| Crystal | Space group | System | Method | Result |
|---|---|---|---|---|
| PdRuO4 | P2/m | - | DFT (r2SCAN) | shear modulus 99 GPa; Young's modulus 259 GPa |
| Sr2ScAlSe5 | Cmc21 | - | r2SCAN+rVV10 shifted to the HSE06 gap | refractive index at long wavelengths 2.42; electronic permittivity 5.87; refractive index at 589 nm 2.58; birefringence at long wavelengths 0.035; birefringence at 589 nm 0.053; onset of direct absorption at 1 per μm 2.91 eV |
| Zn3Al2Se6 | R3 | - | DD-RSH-CAM | computed band gap 3.3 eV |
| BaCuSnGe2 | I4mm | - | DFT (PBEsol) | volume 22 Å³/atom |
| LiNbO2 | P63/mmc | -1% uniaxial strain along [11-20] | DFT (r2SCAN) | lowest optical phonon at the zone centre (negative if imaginary) 71.06 cm⁻¹; mean electronic relative permittivity 8.219; long-wavelength refractive index (mean over directions) 2.867 |
| Co4RhAl5 | P4/mmm | - | DFT (r2SCAN) | shear modulus 126 GPa; Young's modulus 309 GPa; Poisson ratio 0.23; density 6.69 g/cm³; hydrostatic bulk modulus 189 GPa; universal anisotropy index 0.28 |
| CoRhGa2 | P4/mmm | - | DFT (r2SCAN) | bulk modulus 192 GPa |
| ilmenite-type LiNbO3 | R-3 | -0.5% biaxial strain in the (0001) plane | DFT (PBEsol) | energy relative to the unstrained cell 0.555 meV/atom; mean in-plane stress, positive in tension -1.620 GPa |